Computed values

According to r2SCAN, Ba2As6O11 [P1] (remark: signs depend on the cell's orientation) has a nonlinear optical coefficient d22 of 1.42 pm/V, a nonlinear optical coefficient d32 of 1.39 pm/V, a nonlinear optical coefficient d23 of 0.81 pm/V, a nonlinear optical coefficient d11 of -0.81 pm/V, a nonlinear optical coefficient d13 of -0.38 pm/V and a nonlinear optical coefficient d33 of 0.37 pm/V. At the r2SCAN level, Ba2ScO3F [I4mm] (remark: signs depend on the cell's orientation) shows a nonlinear optical coefficient d33 of 1.65 pm/V and a nonlinear optical coefficient d31 of 0.76 pm/V. At the r2SCAN level, TeSO4 [Cc, no. 9] (remark: signs depend on the cell's orientation) shows a nonlinear optical coefficient d11 of 5.80 pm/V, a nonlinear optical coefficient d32 of 4.77 pm/V, a nonlinear optical coefficient d31 of 3.82 pm/V, a nonlinear optical coefficient d13 of 3.73 pm/V, a nonlinear optical coefficient d12 of -0.30 pm/V and a nonlinear optical coefficient d33 of 0.10 pm/V. At the r2SCAN level, 57R-SiC (remark: signs depend on the cell's orientation) shows a nonlinear optical coefficient d33 of 10.6 pm/V, a nonlinear optical coefficient d31 of -5.73 pm/V and a nonlinear optical coefficient d22 of 0.42 pm/V. According to r2SCAN, Na2MgGeO4 [Pc] (remark: signs depend on the cell's orientation) has a nonlinear optical coefficient d11 of 0.33 pm/V, a nonlinear optical coefficient d32 of 0.31 pm/V, a nonlinear optical coefficient d31 of -0.27 pm/V, a nonlinear optical coefficient d13 of -0.10 pm/V, a nonlinear optical coefficient d33 of -0.09 pm/V and a nonlinear optical coefficient d12 of 0.00 pm/V. At the r2SCAN level, NbPtGa [F-43m, no. 216] (remark: signs depend on the cell's orientation) shows a nonlinear optical coefficient d14 of 317 pm/V. According to r2SCAN, BiZn2ScO6 [R3, no. 146] (remark: signs depend on the cell's orientation) has a nonlinear optical coefficient d31 of -8.67 pm/V, a nonlinear optical coefficient d22 of -3.50 pm/V, a nonlinear optical coefficient d33 of 2.13 pm/V and a nonlinear optical coefficient d11 of 2.07 pm/V. According to r2SCAN, MgGa2Te3Se [P1, no. 1] (remark: signs depend on the cell's orientation) has a nonlinear optical coefficient d16 of 6.97 pm/V, a nonlinear optical coefficient d23 of -4.66 pm/V, a nonlinear optical coefficient d12 of -3.84 pm/V and a nonlinear optical coefficient d33 of 2.54 pm/V.